LiTbSe2 (space group R-3m), self-trapped electron by r2SCAN meta-GGA (remark: no self-trapped carrier was found) => polaron stabilization energy 0.00 eV
Cu2MgSiSe2S2 (space group Fmm2), self-trapped hole by r2SCAN meta-GGA (remark: no self-trapped carrier was found) => polaron stabilization energy 0.00 eV
tetragonal Ag<sub>2</sub>GaBSe<sub>4</sub> (space group No. 82), small electron polaron by r2SCAN meta-GGA (remark: no self-trapped carrier was found) => polaron stabilization energy 0.00 eV
tetragonal CuHg<sub>2</sub>AlS<sub>4</sub> (space group No. 82), self-localized hole by r2SCAN meta-GGA (remark: no self-trapped carrier was found) => polaron stabilization energy 0.00 eV
monoclinic TaVO<sub>5</sub> (space group No. 14), self-localized hole by r2SCAN meta-GGA => polaron stabilization energy 0.56 eV, height of the level above the top of the valence band 1.59 eV, structural distortion energy ΔE<sub>dist</sub> 1.03 eV, migration barrier 0.07 eV
tetragonal NdBi<sub>2</sub>O<sub>4</sub>Br (space group No. 123), self-localized hole by r2SCAN meta-GGA => polaron stabilization energy 0.05 eV, height of the level above the top of the valence band 1.00 eV, structural distortion energy ΔE<sub>dist</sub> 0.95 eV
monoclinic BaV<sub>2</sub>TeO<sub>8</sub> (space group No. 14), small electron polaron by r2SCAN meta-GGA => polaron stabilization energy 1.21 eV, depth of the level below the bottom of the conduction band 2.27 eV, structural distortion energy ΔE<sub>dist</sub> 1.06 eV, migration barrier 0.38 eV
trirutile Li<sub>2</sub>GeF<sub>6</sub>, small electron polaron by r2SCAN meta-GGA => polaron stabilization energy 1.80 eV, depth of the level below the bottom of the conduction band 4.26 eV, structural distortion energy ΔE<sub>dist</sub> 2.46 eV, migration barrier 1.05 eV